DFT-r2SCAN predicts that Ca2IrAu3Ga4 [P-4m2] has a unit cell volume (Z = 1) of 193.4 Å³ and a volume per atom of 19.34 Å³.
r2SCAN+rVV10 predicts that Ag₃Pd₃Te₈ [#166] has a conventional cell volume (hexagonal axes) of 1134 Å³ and a number of atoms in the cell of 42.
r2SCAN+rVV10 predicts that MoCl₃ [#221] has a conventional cell volume (Z = 1) of 114.1 Å³.
DFT-r2SCAN gives Zr2ZnIn3 [Cmmm] a cell volume (12 atoms) of 250.0 Å³.
revPBE gives CaBi₂ [#63] a volume of the unit cell (Z = 4) of 388.7 Å³ and a volume per atom of 32.39 Å³.
HSEsol predicts that Cd₃BeTe₄ [#121] has a unit-cell volume of 486.7 Å³ and a number of atoms in the cell of 16.
DFT-PBEsol gives NaTl2Bi [P4/mmm] a conventional cell volume of 112.6 Å³, a number of formula units Z of 1 and a volume per atom of 28.15 Å³.
DFT-PBEsol gives CsH₂AsO₄ [#11] a cell volume (16 atoms) of 250.4 Å³.